We ran r²SCAN on the (100) facet of Cu<sub>2</sub>HfTe<sub>3</sub> [#12] (terminated by Cu over Te, from the bulk band edges) and found that its surface electron affinity χ is 4.33 eV.